DFT results

| formula | symmetry | functional | volume of the conventional unit cell [Å³] | number of formula units Z | volume per atom [Å³] |
|---|---|---|---|---|---|
| Ba3HfGeO7 | I4mm | MACE-MPA-0 (machine-learned potential) | 367.2 | 2 | 15.30 |